Simulation summary

1. antifluorite Mg2Ge, gallium dopant on a germanium site (Ga_Ge): DD-RSH-CAM acceptor ionization energy (−/0) 0.02 eV, (−/0) thermodynamic transition level below the conduction band edge 0.46 eV
2. NaYbFeO3 in C2/m: r²SCAN+U density of states at the Fermi energy 0.35 per eV per atom
3. hexagonal InLuS2 in P6_3/mmc, #194, lattice parameters set to ScInS2 values: HSE mean nearest-neighbor separation 2.755 Å, average Lu-site bond length (6 nearest neighbors) 2.644 Å
4. tetragonal Hf4TiTaSi4 in P4/m, #83: r²SCAN computed bandgap 0.00 eV
5. rhombohedral Ga2CaAs2 in R-3m, #166: r²SCAN + SOC (remark: The undoped crystal's own electrons and holes change the coefficient by 10 μV/K or more up to 10¹⁹ per cm³ at 600 K and up to 10¹⁹ at 900 K, and the second set's often at heavier doping and lower temperature too. Those values hang on the gap, and on giving electrons and holes the same relaxation time. r2SCAN usually makes a gap too narrow. HSE06 gives these bands a gap of 0.38 eV) σ_a/τ (undoped, 300 K) 0.026 ×10¹⁸ per Ω m s, σ_a/τ (undoped, 600 K) 0.39 ×10¹⁸ per Ω m s, σ_a/τ (undoped, 900 K) 1.4 ×10¹⁸ per Ω m s, σ_c/τ (undoped, 600 K) 1.2 ×10¹⁸ per Ω m s, σ_c/τ (undoped, 900 K) 3.5 ×10¹⁸ per Ω m s
6. orthorhombic Ti2Ca3O7 in Imm2, #44: r²SCAN (remark: signs depend on the cell's orientation) NLO coefficient d32 4.16 pm/V, NLO coefficient d33 4.15 pm/V, NLO coefficient d31 3.32 pm/V
7. tetragonal Pb3Cs4Cl10 in I4/mmm, #139: HSE computed bandgap 2.96 eV
8. rhombohedral MgPbO3 in R3c, #161, at 600 kelvin: r²SCAN 50% quantile of the κ_L-weighted phonon frequency distribution 59 cm⁻¹, 90% quantile of the κ_L-weighted phonon frequency distribution 125 cm⁻¹
9. cubic V(110) contact to tetragonal Sr4P2O(001), coincidence cell 2: r²SCAN+rVV10 with HSE06 band edges (remark: this method failed a lab check: a barrier's change between two metals on one substrate) n-type Schottky barrier height -0.127 eV, p-type Schottky barrier height 2.03 eV
10. monoclinic TmTb2Cs3S6 in C2/m, #12: r²SCAN+rVV10 ΔE_f -2.17 eV per atom
11. orthorhombic MnYSi2 in Pnma, #62: r²SCAN net spin moment 0.00 μB/atom
12. Pd5Se2 in C2/c: r²SCAN Drude plasma frequency calculated with r2SCAN 2.71 eV, r2SCAN resistivity of a square wire of width 8 nm at room temperature 121.7 uOhm cm, electrical resistivity due to phonon scattering at 77 K, calculated with Ziman's formula and the r2SCAN functional 22.31 uOhm cm, r2SCAN Drude scattering time τ at room temperature 6.2 fs, phonon-limited temperature coefficient of resistivity α (r2SCAN, 300 K) 0.345 % per K, ρ_max/ρ_min over crystal directions in r2SCAN 1.31
13. YbCu3Mn4O12 in Im-3: r²SCAN+U cell volume per atom 9.5 Å^3/atom
14. orthorhombic ZnSr2P2 in Ibam, #72, zinc-on-phosphorus antisite defect (Zn_P), at the allowed chemical potentials that minimize its formation energy: r²SCAN+rVV10 with HSE06 band edges formation energy at the VBM for charge state +3 0.38 eV, formation energy at the VBM for charge state +2 0.50 eV, formation energy at the VBM for charge state +1 0.97 eV, formation energy at the VBM for charge state -1 3.10 eV, formation energy at the VBM for charge state -2 4.60 eV
15. tetragonal BeZnO2 in I-42d, #122: r²SCAN ratio of bulk modulus to shear modulus 2.07, longitudinal wave speed c_L 7.81 km/s, S-wave velocity V_S 4.24 km/s, average sound velocity 4.73 km/s, T_Debye 678 K, minimum lattice thermal conductivity κ_min 2.1 W/mK
16. cubic ZnMgCaBa in F-43m, #216: r²SCAN real relative permittivity (n² − k²) at 633 nm -6.7, imaginary part of the dielectric function at 633 nm 13